Al2Pd4ScTi [P4/mmm, No. 123] / r²SCAN / unit cell volume 123.7 Å³ / number of atoms in the cell 8 / volume per atom 15.46 Å³
Al4Ni15Sc [P4/mmm, No. 123] / r²SCAN / cell volume 224.8 Å³ / number of formula units Z 1
GdIn3 [Pm-3m, No. 221] / PBE / unit cell volume (4 atoms) 102.2 Å³
BInN2 [I-42d, No. 122] / rev-vdW-DF2 / unit cell volume 157.5 Å³ / number of atoms in the cell 16
Sc3Al3PNO6 [Cm] / PBEsol / unit cell volume (28 atoms) 330.4 Å³
CaSb2Sc [I4/mmm, No. 139] / LDA / unit cell volume 421.2 Å³ / number of atoms in the cell 16 / volume per atom 26.33 Å³
CuSbZn [F-43m, No. 216] / r²SCAN / cell volume V 221.9 Å³ / number of atoms in the cell 12
Al2GaIr6Zn3 [Cmmm, No. 65] / PET-OMat-S (machine-learned potential) / unit-cell volume 333.9 Å³ / number of atoms in the cell 24 / volume per atom 13.91 Å³
dhcp Co [P63/mmc] / EAM (force field) / unit cell volume 44.60 Å³ / number of atoms in the cell 4 / volume per atom 11.15 Å³
O8STe3Y8 [P4/mmm, No. 123] / PET-OMAD-S+D3(BJ) (machine-learned potential) / cell volume V 346.0 Å³ / number of atoms in the cell 20
Ru2VO5 [P2/c] / r²SCAN+U / volume of the unit cell 338.2 Å³ / number of atoms in the cell 32 / volume per atom 10.57 Å³
C4ErZr [Pmmm, No. 47] / PBEsol / unit cell volume 61.24 Å³ / number of formula units Z 1
Ag2K2S4Ti [C222, No. 21] / HSE12s+SOC / cell volume (18 atoms) 470.3 Å³
NNb [I41md, No. 109] / LDA / unit-cell volume 83.91 Å³ / number of atoms in the cell 8 / volume per atom 10.49 Å³
Al3Au2PtZr3 [P-62m, No. 189] / r²SCAN / unit-cell volume 164.1 Å³ / number of atoms in the cell 9 / volume per atom 18.23 Å³
Al9Zn5Zr4 [Cmmm, No. 65] / r²SCAN / unit-cell volume (Z = 2) 599.8 Å³
V [Fm-3m, No. 225] / LDA / unit cell volume (4 atoms) 51.87 Å³
ZrTiSnS6 [P3m1] / PET-OMAD-S+D3(BJ) (machine-learned potential) / volume of the unit cell (9 atoms) 175.6 Å³ / volume per atom 19.51 Å³
La2Pd3Zn6 [P-62m] / PET-OMat-S (machine-learned potential) / unit-cell volume 216.2 Å³ / number of formula units Z 1
Al3AsInSb3 [R3m, No. 160] / PBEsol / unit-cell volume (hexagonal axes) 691.3 Å³ / number of formula units Z 3
C4H16ClN8NpO6 [C2/c, No. 15] / r²SCAN+rVV10 / cell volume 1381 Å³ / number of atoms in the cell 144
H2Mg [Fm-3m, No. 225] / vdW-DF / cell volume V (12 atoms) 109.8 Å³
BCo6HfP3 [P-6m2, No. 187] / r²SCAN / cell volume 117.9 Å³ / number of atoms in the cell 11
AlSbV2Y2 [Amm2, No. 38] / PBEsol (remark: not the ground state) / cell volume V (Z = 2) 253.9 Å³